Calculated properties

When Ru2O3 (space group No. 167) is calculated with DFT-r2SCAN, the unit cell volume (hexagonal axes, 30 atoms) is 313.7 Å³. We ran SevenNet-l3i5 (machine-learned potential) on B6P2AsSb3 (space group No. 156) and found that its unit cell volume (12 atoms) is 182.6 Å³ and its volume per atom is 15.22 Å³. When CdZn2SeTe2 (space group No. 119) is calculated with DFT-PBEsol, the unit cell volume (12 atoms) is 335.2 Å³ and the volume per atom is 27.94 Å³. When Na2PtH4 (space group No. 139) is calculated with MACE-MPA-0 (machine-learned potential), the unit cell volume is 188.3 Å³ and the number of atoms in the cell is 14. We ran DFT-r2SCAN on Na2Ba3HgAs2S2 (space group P-3m1) and found that its unit cell volume (Z = 1) is 315.4 Å³. When Ir2PdGa3 (space group No. 123) is calculated with DFT-r2SCAN, the unit cell volume is 84.68 Å³, the number of formula units Z is 1 and the volume per atom is 14.11 Å³. We ran DFT-PBEsol on HfTi2TaSi8 (space group Pm) and found that its unit cell volume (12 atoms) is 175.2 Å³. When GaAl3AsSb3 (space group No. 160) is calculated with DFT-r2SCAN, the unit cell volume (hexagonal axes) is 662.8 Å³ and the number of formula units Z is 3. When β-Sn3N4 is calculated with DFT-PBE, the unit cell volume is 240.2 Å³, the number of formula units Z is 2 and the volume per atom is 17.16 Å³. When In2Mg (space group No. 12) is calculated with DFT-PBEsol, the unit cell volume is 283.8 Å³, the number of formula units Z is 4 and the volume per atom is 23.65 Å³. When Cs2AgIBr2 (space group No. 62) is calculated with HSEsol, the unit cell volume is 959.8 Å³ and the number of formula units Z is 4. When LuZrNS2 (space group No. 14) is calculated with DFT-HSE06, the unit cell volume (20 atoms) is 356.0 Å³. When ScInAl4N6 (space group No. 8) is calculated with DFT-PBE, the unit cell volume is 287.3 Å³, the number of atoms in the cell is 24 and the volume per atom is 11.97 Å³. We ran DFT-HSE06 on W4Cr (space group I4/m) and found that its unit cell volume (Z = 2) is 149.9 Å³. We ran PET-OMAD-S (machine-learned potential) on NbP (space group No. 109) and found that its unit cell volume is 124.6 Å³ and its number of formula units Z is 4. We ran DFT-r2SCAN on Zr3CuZn3 (space group No. 44) and found that its unit cell volume is 248.1 Å³ and its number of atoms in the cell is 14. We ran DFT-r2SCAN on MgSnGeO5 (space group No. 38) and found that its unit cell volume (Z = 4) is 377.6 Å³. We ran PET-MAD-S 1.6 (machine-learned potential) on Ti2BC (space group No. 38) and found that its unit cell volume is 78.44 Å³ and its number of formula units Z is 2. When rhombohedral LaNiO3 is calculated with revPBE, the unit cell volume (hexagonal axes, 30 atoms) is 351.9 Å³. We ran revPBE on cubic perovskite EuTiO3 and found that its unit cell volume is 61.75 Å³ and its number of formula units Z is 1. When Ba3ZrSn2O9 (space group No. 65) is calculated with LDA+U, the unit cell volume is 421.2 Å³, the number of atoms in the cell is 30 and the volume per atom is 14.04 Å³. We ran DFT-r2SCAN on Sc4NbN5 (space group No. 87) and found that its unit cell volume is 221.8 Å³, its number of atoms in the cell is 20 and its volume per atom is 11.09 Å³. When B20 CoSi (space group No. 198) is calculated with PET-OMat-S (machine-learned potential), the unit cell volume is 86.87 Å³ and the number of formula units Z is 4. When AgBi2IrO6 (space group No. 146) is calculated with DFT-r2SCAN, the unit cell volume (hexagonal axes, 30 atoms) is 426.9 Å³. When Ta6W5Ru (space group No. 71) is calculated with DFT-r2SCAN, the unit cell volume (24 atoms) is 398.4 Å³. When K4NaLiB2P4 (space group No. 8) is calculated with DFT-PBEsol, the unit cell volume is 601.8 Å³ and the number of formula units Z is 2. When CoHfF6 (space group No. 67) is calculated with PBE+U, the unit cell volume (32 atoms) is 378.2 Å³ and the volume per atom is 11.82 Å³. We ran DFT-r2SCAN on Co2FeS4 (space group Fd-3m) and found that its unit cell volume (Z = 8) is 863.5 Å³. We ran DFT-PBE on Ni3AgMg4 (space group No. 65) and found that its unit cell volume is 245.4 Å³ and its number of formula units Z is 2. We ran r2SCAN50 on Na2AgCuTe2 (space group No. 187) and found that its unit cell volume is 149.2 Å³ and its number of formula units Z is 1. When Mg2P2Se6 (space group No. 148) is calculated with DFT-r2SCAN, the unit cell volume (hexagonal axes) is 753.9 Å³ and the number of atoms in the cell is 30. We ran DFT-r2SCAN on EuAlHO2 (space group No. 123) and found that its unit cell volume is 52.40 Å³ and its number of atoms in the cell is 5.